{"compound": "As2CdS4", "space_group": "R-3m", "method": "rSCAN", "hole mass (harmonic mean over directions) [m_e]": 0.946}
{"compound": "ISbSe", "space_group": "P63mc", "method": "rev-vdW-DF2", "hole mass (harmonic mean over directions) [m_e]": 0.818, "shear modulus (Hill average) [GPa]": 11.71, "Young's modulus (Hill average) [GPa]": 29.77, "elastic constant C11 [GPa]": 51.89, "elastic constant C12 [GPa]": 20.79}
{"compound": "CLiSc", "space_group": "F-43m", "method": "r²SCAN", "hole mass (harmonic mean over directions) [m_e]": 1.020}
{"compound": "H6Mg2Ru", "space_group": "Fm-3m", "system": "+2% uniaxial strain along [111]", "method": "DFT-LDA", "remark": "doubtful", "hole mass (harmonic mean over directions) [m_e]": 8.663}
{"compound": "O8ScSi2Ta", "space_group": "I-4m2", "method": "GGA-PBEsol", "hole mass (harmonic mean over directions) [m_e]": 2.494, "shear modulus (Hill average) [GPa]": 110.0, "Young's modulus (Hill average) [GPa]": 284.7, "elastic constant C11 [GPa]": 420.4, "elastic constant C12 [GPa]": 79.07}
{"compound": "B3InN4", "space_group": "Cm", "method": "AM05", "remark": "doubtful", "hole mass (harmonic mean over directions) [m_e]": 0.928}
{"compound": "K2Na2PoS", "space_group": "P4/nmm", "method": "GGA-PBEsol", "remark": "doubtful", "hole mass (harmonic mean over directions) [m_e]": 0.554}
{"compound": "YHgO6I", "space_group": "P312", "method": "r²SCAN+D3(BJ)", "hole mass (harmonic mean over directions) [m_e]": 2.353}